Computed values

We ran SevenNet-0 (machine-learned potential) on Sc3Al2N5 [I4/mmm] and found that its cell volume (20 atoms) is 207.9 Å³.

We ran PET-OMat-S+D3(BJ) (machine-learned potential) on monoclinic AlGa3N4 [Cm] and found that its cell volume is 359.5 Å³, its number of formula units Z is 4 and its volume per atom is 11.23 Å³.

We ran PBE+U on BaEuSi4 [Pnma] and found that its volume of the conventional unit cell (Z = 4) is 642.7 Å³.

We ran DFT-LDA on Cu and found that its conventional cell volume is 43.59 Å³ and its number of atoms in the cell is 4.

When tetragonal InTlTe2 is calculated with r2SCAN meta-GGA, the unit cell volume is 545.8 Å³, the number of atoms in the cell is 16 and the volume per atom is 34.11 Å³.

When tetragonal Ni12Ca [I4/mmm] is calculated with r2SCAN meta-GGA, the unit-cell volume is 309.1 Å³, the number of formula units Z is 2 and the volume per atom is 11.89 Å³.

When Cu11V6O26 [P-1] is calculated with r2SCAN+U, the unit cell volume (43 atoms) is 493.2 Å³.

We ran HSE06 hybrid DFT on tetragonal PdRb2H2 [I4/mmm] and found that its unit cell volume (Z = 2) is 243.5 Å³.

We ran r2SCAN+rVV10+SOC on orthorhombic ordered Cd0.75Zn0.25Te [Amm2] and found that its volume of the unit cell is 526.5 Å³, its number of atoms in the cell is 16 and its volume per atom is 32.90 Å³.

When orthorhombic MoNa5O4N [Cmcm] is calculated with r2SCAN meta-GGA, the cell volume (Z = 4) is 600.2 Å³.

We ran Stillinger-Weber (force field) on tetragonal Cd3S2Se [I-4m2] and found that its cell volume is 309.1 Å³ and its number of formula units Z is 2.

We ran MS2 on cubic InAuMg [F-43m] and found that its unit-cell volume is 265.0 Å³ and its number of atoms in the cell is 12.

We ran vdW-DF3-opt2 on orthorhombic AlYO3 and found that its cell volume is 204.6 Å³ and its number of atoms in the cell is 20.

We ran MACE-MPA-0 (machine-learned potential) on tetragonal WSnO5 [I4mm] and found that its unit cell volume (14 atoms) is 271.3 Å³.

When monoclinic AlSc5N6 [C2/m] is calculated with DFT (PBE), the volume of the conventional unit cell (Z = 2) is 264.4 Å³.

We ran r2SCAN meta-GGA on tetragonal GaTaAs [P4/nmm] and found that its conventional cell volume (6 atoms) is 101.2 Å³.